Q: What does r²SCAN give for Al1 Ru4 Sc1 Zr2 [R3̄m, rhombohedral]?
A: The NN Zr–Ru separation is 2.64 Å, the NN Ru–Al separation is 2.69 Å and the NN Sc–Ru separation is 2.75 Å.